Simulation summary

At the HSE level, SrBiCuSe3 (No. 11) shows a calculated minimum direct band gap of 1.59 eV, a calculated band-gap energy (incl. SOC) of 0.92 eV and a calculated smallest direct gap including spin–orbit coupling (SOC) of 0.95 eV.